DFT results

1. MgZn$_{3}$Hg$_{2}$S$_{5}$Se (space group Cm, #8): DFT-HSE06 (remark: doubtful: it includes the strain energy of another functional's geometry) energy of mixing from MgZn5S5Se and MgHg5S5Se in the Cm structure 12.89 meV/atom